We ran SevenNet-l3i5 (machine-learned potential) on rhombohedral GaInO3 in R32 and found that its volume of the conventional unit cell (hexagonal axes) is 349.4 Å³, its number of atoms in the cell is 30 and its volume per atom is 11.65 Å³.
When orthorhombic Bi2NpO8Pb in Cmmm is calculated with DFT (r2SCAN), the volume of the conventional unit cell (24 atoms) is 385.7 Å³.
We ran DFT (LDA) on MgCa3O4 in Cmmm and found that its volume of the conventional unit cell is 195.2 Å³ and its number of atoms in the cell is 16.
When rhombohedral BOSc in R-3m is calculated with r2SCAN+rVV10, the volume of the conventional unit cell (hexagonal axes) is 194.6 Å³, the number of formula units Z is 6 and the volume per atom is 10.81 Å³.
We ran r2SCAN+rVV10 on tetragonal CoFe3Ni12 in P4/mmm and found that its volume of the conventional unit cell is 171.0 Å³ and its number of formula units Z is 1.
We ran DFT (r2SCAN) on cubic CaFeNbO6Pb in F-43m and found that its volume of the conventional unit cell (Z = 4) is 498.5 Å³ and its volume per atom is 12.46 Å³.
When tetragonal Nb5Ta2 in I4/mmm is calculated with DFT-PBEsol, the volume of the conventional unit cell is 245.5 Å³, the number of atoms in the cell is 14 and the volume per atom is 17.54 Å³.
We ran GFN1-xTB (tight binding) on monoclinic MoSe4W in Cm (remark: doubtful: it relaxed to a cell whose proportions differ from the given one's by over 8%) and found that its volume of the conventional unit cell is 230.6 Å³, its number of formula units Z is 2 and its volume per atom is 19.22 Å³.